Computed values

r2SCAN run on InAuPd₂(100) (P4/mmm) finished: E_surf = 1.34 J m⁻²
r2SCAN+rVV10 run on InGaSb₂(100) [zincblende (110)]/Sb₂Te₃(0001) interface finished: interfacial work of separation = 0.24 J m⁻², closest atomic contact across the interface = 3.35 angstrom
r2SCAN+U+rVV10 shifted to the HSE06 gap run on V₃Rb₂Cl₈ (C2/m) finished: refractive index in the long-wavelength limit = 1.69, electronic dielectric constant = 2.87, n at 589 nm = 1.72, Δn (long-wavelength limit) = 0.012, optical birefringence at 589 nm = 0.015, Abbe's number = 43
r2SCAN run on ZrTaIr2 (Amm2) finished: ρλ figure of merit along the worst transport axis = 25.6 ×10⁻¹⁶ Ω m²
r2SCAN run on Cu₇Mo₃ glass (remark: a learned potential made the glass) finished: ρ = 9.292 g cm⁻³, average number of nearest neighbors per atom = 12.347, mean bond distance = 2.647 angstrom, E_form = 0.234 eV/atom
r2SCAN run on TiRb₂TeO₆ (R3) finished: heat of formation = -2.10 eV/atom
r2SCAN+U shifted to the HSE06 gap run on AlCoBi₂O₆ (R3) finished: absorption threshold for vertical transitions at α = 1 μm⁻¹ = 3.34 eV, calculated energy difference ΔE (absorption onset minus band gap) = 0.22 eV, absorption threshold for vertical transitions at α = 10 μm⁻¹ = 3.46 eV, optical absorption coefficient for vertical transitions at a wavelength of 589 nm = 0.00 per μm, ideal solar cell efficiency η (thickness L = 0.5 μm, direct absorption) = 1.9 %
r2SCAN+U run on Ti₃Sn₂VP₆O₂₄ (R3) finished: heat of formation = -2.62 eV/atom
r2SCAN run on ZrIrIn (P-62m), 193Ir Mössbauer spectrum finished: mean isomer shift δ with respect to metallic iridium = 0.44 mm/s
r2SCAN run on KAgO (I4/mmm) finished: dE_g/dP = 37.9 meV/GPa, calculated volumetric deformation potential of the energy gap = -1.26 eV, calculated V(∂Eg^dir/∂V) = -1.46 eV, hydrostatic bulk modulus = 33.4 GPa
r2SCAN+rVV10 run on Si₃Ge(112) [diamond structure (110)]/ZnAs(010) interface finished: interfacial work of separation = 1.97 J m⁻², closest atomic contact across the interface = 2.34 angstrom, interface dipole potential = 0.48 eV
r2SCAN run on ScGaSi (C2/m) finished: closest Si–Si contact distance = 2.43 angstrom, minimum Ga–Si interatomic distance = 2.53 angstrom, minimum Sc–Si interatomic distance = 2.78 angstrom